First-principles data

tetragonal Ti$_5$Co$_4$Cu (P4/mmm) by LDA -> magnetic moment 0.61 μB per formula unit
orthorhombic Ba$_2$CuTe$_3$ (Pnma) by r2SCAN -> magnetic moment 0.00 μB per formula unit
K2NiF4-type Ba$_2$SnO$_4$ by r2SCAN -> magnetic moment 0.00 μB per formula unit
orthorhombic LiIn$_3$AlAs$_3$Se$_2$ (Imm2) by r²SCAN+rVV10 -> magnetic moment 0.00 μB per formula unit